First-principles data

Compound & Method & Remark & Result \\
\hline
tin monoxide (001) deposited on SrAgP(10-10) & r2SCAN+rVV10 & - & separation work 0.44 J/m²; shortest distance across the interface 2.62 Å; interface dipole potential 0.07 eV \\
Zn0.65Ge0.25Ga0.1Ox glass & r2SCAN+rVV10 & a learned potential made the glass & harmonic specific heat at 500 K 0.580 J g⁻¹ K⁻¹; harmonic specific heat at 600 K 0.599 J g⁻¹ K⁻¹ \\